First-principles data

film of tungsten diphosphide on AlGaN₂ (10-10) | r2SCAN with HSE06 band edges (remark: this method failed its lab check) | n-SBH: 1.18 eV | p-SBH: 3.01 eV
intermetallic AuInSn₂ (P4/mmm) | N12 | formation enthalpy: -0.12 eV/atom
Nb2O3F3 (R-3m), (01-15) surface | r2SCAN | work function φ: 4.83 eV
Y7Cu3Te12 (P1) | strained cells' levels (r2SCAN, without spin-orbit coupling) | electron DP constant: 2.2 eV
La4AuBr5 (C2/m) | r2SCAN+rVV10 | small-sphere absorption in water over the 400–700 nm range: 18 μm²/μm³ | small-sphere absorption in water over the 700–1350 nm range: 14 μm²/μm³
CuAl5Se8 (C2), at 300 K | r2SCAN | third-order anharmonic force in classically sampled thermal configurations as a percent of the harmonic force: 18 | percentage of the inverse lifetime of heat-carrying phonons due to four-phonon collisions: 10 | off-diagonal contribution to lattice thermal conductivity in percent: 2
PbLiBrF₂ (Cmcm) | r2SCAN | conduction-band effective mass: 0.97 m0
BaSrZnP₂ (barium strontium zinc phosphide) (Cmc2₁) | HSE06 with spin–orbit coupling | intrinsic σ/τ at 600 K: 1.6e-05 ×10¹⁸ per Ω m s | intrinsic σ/τ at 900 K: 0.0020 ×10¹⁸ per Ω m s
AgNiPd₂O₆ (silver nickel palladium oxide) (Cmmm) | r2SCAN | mass per unit volume: 7.24 g/cm3 | energy relative to competing phases: 39 meV atom⁻¹ | E_coh: 3.85 eV/atom | DOS at E_F: 0.12 per eV per atom
Rb₃Pt₂O₄ (rubidium platinum oxide) (Cmcm) | r2SCAN | effective hole mass along the crystallographic c axis: 3.4 m0 | m*_h,a: 9.3 m0 | hole eff. mass (b direction): 18 m0
Pt3Al (Pm-3m) | LDA | mean density of states in a window of roughly ±0.2 eV centred on E_F: 0.673 states/eV per atom | mean Fermi velocity ⟨v_F⟩: 3.837 10⁵ m/s
intermetallic Y₃Rh₂Ag (P4/mmm) | r2SCAN | Drude plasma energy ħΩ_p: 4.89 eV | v_F,rms: 5.71 ×10⁵ m/s | ρλ: 12.8 ×10⁻¹⁶ Ω m² | lowest plasma frequency ω_p: 4.69 eV | ω_p,max: 4.99 eV | best-axis ρλ: 11.9 ×10⁻¹⁶ Ω m²
Ni₃Sb₂ (nickel antimonide) (Ibam) | BEEF-vdW | mean density of states in a window of roughly ±0.2 eV centred on E_F: 0.497 states/eV per atom
ScBa₂O₃F (I4mm) | r2SCAN | number of electrons in occupied 5p states per Ba atom: 5.9 | centroid of the occupied Ba 5p PDOS (E_VBM = 0): -10.87 eV | number of electrons in occupied 3d states per Sc atom: 1.3 | centroid of the occupied Sc 3d PDOS (E_VBM = 0): -1.85 eV | number of electrons in occupied 2p states per O atom: 5.2 | centroid of the occupied O 2p PDOS (E_VBM = 0): -1.24 eV
InPS3Se (P1) | PBEsol | lowest ω_opt(Γ) (< 0 if imaginary): 62.06 cm^-1 | average high-frequency dielectric constant: 6.425 | n_avg (long-wavelength limit, mean over directions): 2.535
CoNiAs (cobalt nickel arsenide) (F-43m), (110) slab, 9.5 Å film | r2SCAN | mean density of states in a window of roughly ±0.2 eV centred on E_F: 0.633 states/eV per atom
ordered CoTe₀.₅Se₁.₅ (C2/m) | r2SCAN+rVV10 | number of electrons in occupied 3d states per Co atom: 7.8 | mean energy of the filled cobalt 3d states measured from the Fermi level: -1.74 eV | number of electrons in occupied 5s states per Te atom: 1.9 | mean energy of the filled tellurium 5s states measured from the Fermi level: -11.50 eV | number of electrons in occupied 5p states per Te atom: 4.0 | mean energy of the filled tellurium 5p states measured from the Fermi level: -3.40 eV
Tb2TeS2 (Immm), (011) surface | HSE06, as a correction to r2SCAN+rVV10 (remark: 4f levels left out) | surface IP (HSE06, most stable facet): 6.04 eV | E_vac − E_C (HSE06): 3.55 eV
YFe₂B₂ (yttrium iron boride) (I4/mmm) | r2SCAN | ρλ product along the least favorable axis: 22.3 ×10⁻¹⁶ Ω m² | spin polarization of the current: 69 %
Y₅In₂O₂ (yttrium indium oxide) (Imma) | r2SCAN | intensity reflection coefficient at 450 nm: 42 % | intensity reflection coefficient at 550 nm: 45 % | intensity reflection coefficient at 633 nm: 49 % | intensity reflection coefficient at 650 nm: 49 %
AcSbS₃ (P2₁/m) | r2SCAN+rVV10 | mean Bader charge on actinium atoms: 2.13 e | mean Bader charge on antimony atoms: 1.13 e | mean Bader charge on sulfur atoms: -1.09 e
V₄Mo₂O₁₃ (vanadium molybdenum oxide) (P1) | r2SCAN+U | valence band edge splitting ΔE_v between spin channels: 2.43 eV | opposite-spin conduction band edge above the CBM: 0.27 eV
TlCd₂InCl₆ (thallium cadmium indium chloride) (C2/c) | r2SCAN+rVV10 | Cd–Cl nearest-neighbor distance: 2.48 Å | In–Cl nearest-neighbor distance: 3.05 Å | Tl–Cl nearest-neighbor distance: 3.18 Å
ZnBeS₂ (zinc beryllium sulfide) (Pna2₁) | r2SCAN | elastic stiffness C11: 154 GPa | elastic stiffness C12: 59.0 GPa | elastic stiffness C13: 41.3 GPa | elastic stiffness C22: 158 GPa | elastic stiffness C23: 43.5 GPa | elastic stiffness C33: 186 GPa